Calculations on AlInZn3O6 (space group R3m, no. 160) with DFT-LDA yield a unit cell volume (hexagonal axes) of 369.6 Å³ and a number of atoms in the cell of 33.
With PET-OMat-S (machine-learned potential), we obtain for CuAg2Ni3 (space group P3m1, no. 156) a volume of the unit cell (12 atoms) of 160.3 Å³ and a volume per atom of 13.36 Å³.
Calculations on delafossite silver aluminate (space group R-3m, no. 166) with r2SCAN meta-GGA yield a conventional cell volume (hexagonal axes, Z = 3) of 131.9 Å³.
With r2SCAN meta-GGA, we obtain for MgKSb (space group P4/nmm, no. 129) a unit-cell volume of 191.5 Å³ and a number of atoms in the cell of 6.
Calculations on ZnCuAs (space group P63mc, no. 186) with SOGGA yield a unit cell volume of 103.6 Å³ and a number of atoms in the cell of 6.
Calculations on PbRb3F7 (space group Cm, no. 8) with r2SCAN meta-GGA yield a unit-cell volume (22 atoms) of 436.5 Å³.
Calculations on RhKF6 (space group R-3, no. 148) with SevenNet-0 (machine-learned potential) yield a volume of the conventional unit cell (hexagonal axes, Z = 3) of 375.9 Å³.
Calculations on CoNiSi2 (space group Pmn21) with DFT-LDA yield a unit cell volume of 91.04 Å³ and a number of formula units Z of 2.